PbFCl-type CaFCl by DFT (r2SCAN) → average electron effective mass 0.65 m₀
HfRh3 (space group Pm-3m), -3.6% biaxial strain in the (001) plane by DFT-PBEsol → density of states within about 0.2 eV of the Fermi energy 0.857 states/eV per atom, Fermi velocity averaged over the Fermi surface 4.518 10⁵ m/s, direction-averaged ω_p 6.235 eV, ħω_p,ab 6.366 eV, intraband plasma frequency ω_p (E ∥ c) 5.965 eV, orientationally averaged ρλ figure of merit 6.895 10⁻¹⁶ Ω m²
RuCa2H4 (space group P42/mnm) by r2SCANh → net magnetic moment μ 0.00 μ_B/atom
cadmium selenocyanate (space group P21/c) by DFT (r2SCAN) → static dielectric constant ε_0 13.1
HfZnS3 (space group Cmc21) by r2SCAN+rVV10 → atomic volume 21.4 Å³/atom
Bi2Sb4Se6Te3, isolated sheet, biaxial in-plane strain ε = +2.4% by DFT-PBE → reciprocal of the direction-averaged inverse hole effective mass 0.984 m₀, strain energy 8.461 meV per atom, mean in-plane 2D stress (positive = tensile) 1.755 N/m
Hg2Cd2SeTe3 (space group R3m), (0001) biaxial strain, ε = +1.5% by DFT (r2SCAN) → strain energy 3.348 meV per atom, direction-averaged in-plane stress σ_ip (positive for tension) 1.039 GPa
half-Heusler LuPdSb (space group F-43m) by LAK → average electron effective mass 0.49 m₀
rutile-type ruthenium oxide by PW91 → density of states within about 0.2 eV of the Fermi energy 0.553 states/eV per atom
Ni6TiSi (space group Fm-3m) by DFT (r2SCAN) → E_form -0.40 eV/atom
Fe2HgS4 (space group I-42m) by DFT (r2SCAN) → E_form -0.40 eV/atom
Zr2SrLiF11 (space group Cm) by DFT (r2SCAN) → atomic volume 15.0 Å³/atom
Ga5Ag8Mg3 (space group Cmmm) by DFT (r2SCAN) → ρ 7.79 g/cm3, formation energy with respect to competing phases 46 meV per atom, cohesive energy E_c 2.69 eV/atom, electronic density of states at the Fermi level N(E_F) 0.25 per eV per atom
caesium azide (space group Pnma) by r2SCAN+rVV10 → E_form -0.22 eV/atom [expt.: CsN3 (I4/mcm): formation enthalpy -9.92 kJ/mol]
potassium hexafluorobromate(V) (space group R-3m) by hybrid DFT (HSE06) → theoretical E_g 5.00 eV
NbOBr2 (space group P-1) by r2SCAN+D4 → net magnetic moment μ 0.00 μ_B/atom